1. Hf3TiRu4 (Pmmm, No. 47): r2SCAN cell volume 130.2 Å³, number of formula units Z 1
2. MgFeGaO4 (P4122, No. 91): r2SCAN+U cell volume 289.8 Å³, number of atoms in the cell 28
3. NpPt2Ge2 (Fmmm, No. 69): r2SCAN cell volume 381.4 Å³, number of atoms in the cell 20
4. NiSBr (Pmmn, No. 59): rev-vdW-DF2 cell volume (6 atoms) 119.7 Å³, volume per atom 19.95 Å³
5. VMoCo2Si2 (Pmn21): PBEsol cell volume 143.8 Å³, number of atoms in the cell 12
6. Ti2TaGe3 (Pmmm, No. 47): HSE12s cell volume 95.10 Å³, number of atoms in the cell 6
7. Sr2HfZrO6 (Pmna, No. 53): PBEsol cell volume 272.0 Å³, number of formula units Z 2, volume per atom 13.60 Å³
8. molybdenum dioxide (I41/amd, No. 141): r2SCAN+U cell volume 155.4 Å³, number of atoms in the cell 12
9. W3Nb3Pt2 (Pmm2, No. 25): HSE06 cell volume 130.4 Å³, number of atoms in the cell 8
10. vacancy-ordered double perovskite cesium zirconium iodide: PET-OMAD-S (machine-learned potential) cell volume (Z = 4) 1522 Å³
11. ZrTe3 (P21/m): r2SCAN+rVV10 cell volume (8 atoms) 236.7 Å³, volume per atom 29.58 Å³
12. defect chalcopyrite cadmium thioaluminate: PBEsol cell volume (Z = 2) 309.6 Å³
13. Mg3ZnO4 (R3m): MACE-MPA-0+D3(BJ) (machine-learned potential) cell volume (hexagonal axes) 459.6 Å³, number of atoms in the cell 48
14. Co2Pt7 (P63/mcm): r2SCAN cell volume (Z = 2) 262.8 Å³
15. Ge5Si7 (P3m1, No. 156): r2SCAN cell volume 253.9 Å³, number of atoms in the cell 12, volume per atom 21.16 Å³
16. Mg2SrWO6 (C2/m, No. 12): PET-MAD-S 1.6 (machine-learned potential) cell volume (Z = 2) 264.8 Å³